Rb2Pu3TiO12 (space group R-3m) was studied in r²SCAN, where its modulus of the Pu atomic spin moment with SO coupling equals 1.93 Bohr magnetons.